## Pd₂Au₃Sn₂ [C2/m]
PET-OMat-S (machine-learned potential) results
conventional cell volume: 261.5 Å³
number of formula units Z: 2